First-principles data

DFT-r2SCAN gives the 119Sn Mössbauer spectrum of Cs2CdSnF6 (No. 123) a Sn isomer shift δ (vs. CaSnO3 or SnO2) of 4.44 mm/s, a quadrupole splitting (QS) at the Sn site of -0.53 mm/s, a Vzz at the Sn nucleus of 6.36 ×10²¹ V/m² and an electric field gradient asymmetry η at the tin nucleus of 0.00. DFT-r2SCAN gives the 119Sn Mössbauer spectrum of HP-LaPdSn a Sn isomer shift δ (vs. CaSnO3 or SnO2) of 1.85 mm/s, a quadrupole splitting (QS) at the Sn site of -0.85 mm/s, a Vzz at the Sn nucleus of 10.3 ×10²¹ V/m² and an electric field gradient asymmetry η at the tin nucleus of 0.12. DFT-r2SCAN predicts that the 119Sn Mössbauer spectrum of Ba2Pd6AlSn (No. 12) has a Sn isomer shift δ (vs. CaSnO3 or SnO2) of 1.73 mm/s, a quadrupole splitting (QS) at the Sn site of 1.60 mm/s, a Vzz at the Sn nucleus of -19.1 ×10²¹ V/m² and an electric field gradient asymmetry η at the tin nucleus of 0.23. DFT-r2SCAN gives the 119Sn Mössbauer spectrum of CdSnP14 (No. 62) a Sn isomer shift δ (vs. CaSnO3 or SnO2) of 3.26 mm/s, a quadrupole splitting (QS) at the Sn site of 1.65 mm/s, a Vzz at the Sn nucleus of -19.8 ×10²¹ V/m² and an electric field gradient asymmetry η at the tin nucleus of 0.05.